Cd(0001)/TiO2-terminated cubic perovskite-type SrTiO3(001) interface by r²SCAN+rVV10 with HSE06 band edges => n-type barrier height 0.24 eV
film of TaAl3 on 6H-SiC(0001) by r²SCAN with HSE06 band edges (remark: this method failed its lab check) => n-type barrier height 1.23 eV, p-type barrier height 1.68 eV
Ag(111) on Sr-ended SrHfO3(101) (orthorhombic perovskite structure) by r²SCAN+rVV10 with HSE06 band edges => n-type barrier height 3.07 eV
film of Nb3Te on AlSb(001) by r²SCAN with HSE06 band edges (remark: this method failed its lab check) => n-type barrier height 1.20 eV, p-type barrier height 0.37 eV
P-3m1 Sc2C(01-11) on F-43m AlP(110) by r²SCAN+rVV10 with HSE06 band edges (remark: this method failed a lab check: a barrier's change between two metals on one substrate) => n-type barrier height 0.430 eV, p-type barrier height 1.83 eV
Tl(0001) on SiC(10−10) (4H structure) by r²SCAN+rVV10 with HSE06 band edges => n-type barrier height 1.70 eV
film of Sn on InP(110) by r²SCAN with HSE06 band edges (remark: this method failed a lab check: a barrier's change between two contacts on one III–V crystal; this method failed a lab check: a barrier's change between two nitrides or other such compounds on Si or Ge) => n-type barrier height 0.324 eV, p-type barrier height 1.01 eV; vs experiment: Sn on InP: Schottky barrier for electrons 0.35 eV (300 K, n-type; average where reported values spread)
film of Zr2Pd on AlAs(110) by r²SCAN with HSE06 band edges (remark: this method failed its lab check) => n-type barrier height 0.53 eV, p-type barrier height 1.46 eV
Fm-3m Yb(111) on Fm-3m Rb2Se(111) by r²SCAN+rVV10 with HSE06 band edges (remark: this method failed a lab check: a barrier's change between two metals on one substrate) => n-type barrier height -0.0566 eV, p-type barrier height 2.69 eV
trigonal SiO2(01-11) covered by tetragonal Ta2B(211) by r²SCAN+rVV10 with HSE06 band edges (remark: this method failed a lab check: a barrier's change between two metals on one substrate) => n-type barrier height 2.76 eV, p-type barrier height 5.10 eV
C2/m TaSb2(20-1) on Fm-3m KCl(100) by r²SCAN+rVV10 with HSE06 band edges (remark: this method failed a lab check: a barrier's change between two metals on one substrate) => n-type barrier height 4.01 eV, p-type barrier height 2.58 eV
film of YSi on InAlAs2(110) by r²SCAN with HSE06 band edges (remark: this method failed a lab check: a barrier's change between two contacts on one III–V crystal; this method failed a lab check: a barrier's change between two nitrides or other such compounds on Si or Ge) => n-type barrier height 0.30 eV, p-type barrier height 1.06 eV
Cu(001)/calcite-type MgCO3(10−14) interface by r²SCAN+rVV10 with HSE06 band edges => n-type barrier height 2.58 eV
Fm-3m Ag(111) on Pnma ScAlO3(100), fit 3 by r²SCAN+rVV10 with HSE06 band edges (remark: this method failed a lab check: a barrier's change between two metals on one substrate) => n-type barrier height 2.62 eV, p-type barrier height 3.92 eV
Si→N substitution at the WSi2(110)/Si(001) junction interface, 1.12×10¹⁴ per cm² by r2SCAN (remark: another sort of site lies lower; an idealized interface; this method failed its lab check) => Φ_Bn 0.71 eV, φ_B,p 0.07 eV
film of IrTe2 on 6H-SiC(000-1) by r²SCAN with HSE06 band edges (remark: this method failed its lab check) => n-type barrier height 1.78 eV, p-type barrier height 1.13 eV
cubic ZnS(110) covered by tetragonal Mo2N(100) by r²SCAN+rVV10 with HSE06 band edges (remark: this method failed a lab check: a barrier's change between two metals on one substrate) => n-type barrier height 1.16 eV, p-type barrier height 2.24 eV
TiSi on N-terminated diamond(001) by r²SCAN with HSE06 band edges (remark: this method failed its lab check) => n-type barrier height 3.85 eV, p-type barrier height 1.45 eV
tetragonal HfO2(001) covered by hexagonal Ru(10-11), coincidence cell 2 by r²SCAN+rVV10 with HSE06 band edges (remark: this method failed a lab check: a barrier's change between two metals on one substrate) => n-type barrier height 2.10 eV, p-type barrier height 4.21 eV
Sb in place of Ge or Si at the interface of CoSi2(001) on Si0.5Ge0.5(001), 1.62×10¹⁴ per cm² by HSE06 (remark: a nearly equal site gives another shift; an idealized interface; the same calculation in r2SCAN failed its lab check) => Φ_Bn 0.15 eV, φ_B,p 0.78 eV
Ti2AlC on In2AsP(001) by r²SCAN with HSE06 band edges (remark: this method failed a lab check: a barrier's change between two contacts on one III–V crystal; this method failed a lab check: a barrier's change between two nitrides or other such compounds on Si or Ge) => n-type barrier height -0.251 eV, p-type barrier height 1.00 eV
cubic GaN(110) covered by cubic ThN(111) by r²SCAN+rVV10 with HSE06 band edges (remark: this method failed a lab check: a barrier's change between two metals on one substrate) => n-type barrier height 0.850 eV, p-type barrier height 2.15 eV
Cu3Au(111)/scheelite-type BaWO4(101) interface by r²SCAN+rVV10 with HSE06 band edges => n-type barrier height 3.32 eV
the interface of Ti5Si3(0001) on Si0.5Ge0.5(111) by HSE06 (remark: an idealized interface; the same calculation in r2SCAN failed its lab check) => Φ_Bn 0.62 eV, φ_B,p 0.30 eV